First-principles data

formula, functional, remark, vibrational entropy at room temperature [k_B per atom], zero-point energy [meV/atom]
Ga12Sb50Te38 glass, r²SCAN+rVV10, a learned potential made the glass, 5.74, 19.0
Sn12Ge30Sb19Te39 glass, r²SCAN+rVV10, a learned potential made the glass, 5.59, 20.2
Si11B80N9 glass (1.850 g/cc), r²SCAN+rVV10, a learned potential made the glass, 1.189, 112
68ZnO·20WO3·12GeO2 glass, r²SCAN+rVV10, a learned potential made the glass, 2.71, 66.1
36.9Ta2O5·29.8TiO2·5Nb2O5·28.4TeO2 glass, r²SCAN+rVV10, a learned potential made the glass, 2.44, 70.6
Si0.58B0.21Ca0.21O1.045N0.427 glass, r²SCAN+rVV10, a learned potential made the glass, 1.66, 104
amorphous Ca60Al20Ga20, DFT (r2SCAN), a learned potential made the glass, 4.59, 26.2
Ge47Te23S30 glass, r²SCAN+rVV10, a learned potential made the glass, 4.59, 29.9